Computed values

α-Bi₂O₂(SeO₃), substitutional Pb impurity at the Bi site, site 4c at 0.38 0.25 0.47, in the growth that favours it most | r²SCAN+rVV10 with HSE06 band edges (remark: further charges may be stable) | E_form (E_F at midgap) -0.04 eV
Ag₂GeTe₂S [Cmc2₁], Te on the S site, in the growth that favours it most | r²SCAN+rVV10 with HSE06 band edges (remark: Its formation energy is below zero at every Fermi level, so either the crystal takes up this defect in bulk, or a competing phase that would limit it isn't listed) | E_form (E_F at midgap) -0.11 eV